DFT results

germanium containing 10^20.1 gallium atoms per cm³ and grown at 800 °C by VASP (PBEsol) → log₁₀(p/cm⁻³) 20.10, acceptor ionization energy 0.00790 eV, supersaturation (μ − μ_sat) -0.608 eV
CuSe in F-43m, (110) surface, 5.7 Å film by PBE+D3 (remark: doubtful: it includes the strain energy of another functional's geometry) → surface energy per unit area 0.79 J/m^2
CsNaZrF₆ in F4̄3m, cubic by r²SCAN → Debye-averaged speed of sound 2.24 km s⁻¹, fastest elastic wave speed in any crystal direction 3.72 km s⁻¹, minimum acoustic velocity v_min over all propagation directions 2.00 km s⁻¹, longitudinal acoustic impedance of the polycrystalline aggregate 13.2 MRayl, amorphous limit of the lattice thermal conductivity at 300 K from the Cahill model 0.58 W/(m K)
Ti₃VO₈ in Pm, monoclinic, substitutional chlorine impurity at the oxygen site (site 3 of 8), on 1 of 16 sublattice sites by PBE+U (remark: doubtful) → theoretical maximum bandgap in the neighbourhood of the Fermi energy 0.939 eV
BaSrGe2O6 in Fm-3m by r²SCAN → formation energy per atom -2.36 eV per atom
NaSbSe₂ in R3̄m, rhombohedral by r2SCAN+rVV10 → formation energy per atom -0.73 eV per atom
Rb₂SiP₂ in Ibam, orthorhombic by HSEsol → average volume per atom 28.9 Å³ per atom
VO₂F in Cc, monoclinic by r²SCAN → ρ 3.44 g/cc, energy relative to competing phases -7 meV/atom, atomization energy per atom 5.45 eV per atom